DFT results

BiRhLa (No. 189) was studied in DFT-r2SCAN, where its ρ × λ (worst axis) equals 65.1 ×10⁻¹⁶ Ω m².
Co₃Cr₄Zr₂C₃ (No. 15) was studied in DFT-r2SCAN, where its ρ × λ (worst axis) equals 43.3 ×10⁻¹⁶ Ω m² and its spin polarization of the current equals -13 %.